We ran PET-MAD-S 1.6 (machine-learned potential) on triclinic Li2ScTlS2Se2 (P1) and found that its mean atomic volume is 25 Å3/atom.